Calculated properties

La₃Zn₈ (space group #71)
functional: r2SCAN
minimum Zn–Zn interatomic distance: 2.52 Å
NN La–Zn separation: 3.25 Å

Hf₅MoN₆ (space group #12)
functional: r2SCAN
NN Hf–N separation: 2.21 Å
NN Mo–N separation: 2.28 Å

In₃PuCl₆ (space group #14)
functional: r2SCAN+U
NN Pu–Cl separation: 2.73 Å
NN In–Cl separation: 3.04 Å

RbNaCeS₃ (space group #11)
functional: r2SCAN+rVV10
NN Ce–S separation: 2.57 Å
NN Na–S separation: 2.80 Å
NN Rb–S separation: 3.19 Å

BaFeF6 (space group I4/mmm)
functional: r2SCAN+U
NN Fe–F separation: 1.77 Å
NN Ba–F separation: 2.55 Å

K₃BiTa₂O₉ (space group #164)
functional: r2SCAN
NN Ta–O separation: 1.98 Å
NN Bi–O separation: 2.09 Å
NN K–O separation: 2.84 Å

elpasolite Cs2LiYCl6 (space group Fm-3m)
functional: r2SCAN+rVV10
NN Li–Cl separation: 2.57 Å
NN Y–Cl separation: 2.62 Å
NN Cs–Cl separation: 3.67 Å

C5H6N4 (space group P-1)
functional: r2SCAN+rVV10
NN H–N separation: 1.01 Å
NN C–H separation: 1.08 Å
NN C–N separation: 1.29 Å

La₂MgVO₆ (space group #14)
functional: r2SCAN+U
NN V–O separation: 1.87 Å
NN Mg–O separation: 2.05 Å
NN La–O separation: 2.43 Å

AuVS2 (space group R-3m)
functional: r2SCAN
NN Au–S separation: 2.30 Å
NN V–S separation: 2.42 Å

LaPd₂Ge₂ (space group #139)
functional: r2SCAN
minimum Ge–Ge interatomic distance: 2.51 Å
NN Pd–Ge separation: 2.54 Å
NN La–Ge separation: 3.35 Å

ThNAt (space group P4/nmm)
functional: r2SCAN+rVV10
NN Th–N separation: 2.35 Å
NN Th–At separation: 3.60 Å

orthorhombic BiVO₄
functional: r2SCAN
NN V–O separation: 1.67 Å
NN Bi–O separation: 2.34 Å

ScAl₃Ge₃ (space group #148)
functional: r2SCAN
NN Al–Ge separation: 2.50 Å
NN Sc–Ge separation: 2.82 Å

LiPt₂ (space group #227)
functional: r2SCAN
minimum Pt–Pt interatomic distance: 2.61 Å
NN Li–Pt separation: 3.06 Å

Rb₃Ce₂NpS₆ (space group #12)
functional: r2SCAN+rVV10
NN Np–S separation: 2.84 Å
NN Ce–S separation: 2.87 Å
NN Rb–S separation: 3.33 Å

Co₁₃Ni₁₆ (space group #217)
functional: r2SCAN
minimum Co–Co interatomic distance: 2.22 Å
NN Co–Ni separation: 2.30 Å
minimum Ni–Ni interatomic distance: 2.46 Å

Sr₂Ni₂Ir (space group #15)
functional: r2SCAN
minimum Ni–Ni interatomic distance: 2.33 Å
NN Ni–Ir separation: 2.39 Å
NN Sr–Ni separation: 3.06 Å

MgAlCrS4 (space group Imma)
functional: r2SCAN
NN Al–S separation: 2.24 Å
NN Cr–S separation: 2.42 Å
NN Mg–S separation: 2.50 Å

Hf₄CN₃ (space group #166)
functional: r2SCAN
NN Hf–N separation: 2.26 Å
NN Hf–C separation: 2.27 Å

Y₂Cu₂Ga (space group #71)
functional: r2SCAN
minimum Cu–Cu interatomic distance: 2.52 Å
NN Cu–Ga separation: 2.55 Å
NN Y–Cu separation: 2.96 Å

ThCrB₄ (space group #55)
functional: r2SCAN
minimum B–B interatomic distance: 1.70 Å
NN Cr–B separation: 2.32 Å
NN Th–B separation: 2.72 Å

PrCo₂In (space group #51)
functional: r2SCAN
minimum Co–Co interatomic distance: 2.45 Å
NN Co–In separation: 2.80 Å
NN Pr–Co separation: 2.80 Å

defect stannite ZnGa₂Se₄
functional: r2SCAN
NN Ga–Se separation: 2.43 Å
NN Zn–Se separation: 2.46 Å